Simulation summary

Q: What does r2SCAN+rVV10 give for EuOI [P4/nmm]?
A: The volume of the unit cell is 146.8 Å³ and the number of atoms in the cell is 6.

Task: estimate the PBEsol0 result for O6Ru2Sr [P-31m, trigonal].
Answer: volume of the unit cell 118.5 Å³, number of formula units Z 1 and volume per atom 13.17 Å³